DFT results

compound & space group & functional & computed band gap with SOC [eV] \\
\hline
orthorhombic Sr2Au3In2 & #63 & r2SCAN & 0.00 \\
orthorhombic RhOsO4 & #65 & r2SCAN & 0.00 \\
monoclinic La2Au7Al3 & #10 & r2SCAN & 0.00 \\
tetragonal BaSnSb2 & #140 & HSE06 & 0.00 \\
hexagonal Ba6RhSb2 & #189 & r2SCAN+rVV10 & 0.00 \\
orthorhombic ordered Cs0.5Na0.5Sb & #62 & r2SCAN+rVV10 & 0.00 \\
TaMoIrPt & Pmmm & r2SCAN & 0.00 \\
orthorhombic Hf3SnC & #63 & r2SCAN & 0.00 \\